Simulation summary

- orthorhombic B2Y2Zn [Cmmm]: DFT (r2SCAN) CIE L* 72, redness (a*) -3, b* 1, C* 3
- tetragonal AgPd7Sb2 [I4/mmm]: DFT (r2SCAN) CIE L* 80, redness (a*) 1, b* 4, C* 4
- monoclinic AuRhSe4 [P2/m]: DFT (r2SCAN) CIE L* 76, redness (a*) -1, b* 2, C* 2
- monoclinic AsGe2Te3Y6 [C2/m]: r2SCAN+rVV10 CIE L* 66, redness (a*) 2, b* 2, C* 3
- monoclinic CaN6Zr5 [C2/m]: DFT (r2SCAN) CIE L* 90, redness (a*) -13, b* 73, C* 74
- tetragonal Ge2ScZn [I4/mmm]: DFT (r2SCAN) CIE L* 80, redness (a*) -1, b* 0.00, C* 1
- monoclinic C3TiV5 [C2/m]: DFT (r2SCAN) CIE L* 79, redness (a*) -1, b* 2, C* 2
- cubic AlAuV6 [Pm-3]: DFT (r2SCAN) CIE L* 82, redness (a*) -1, b* 2, C* 2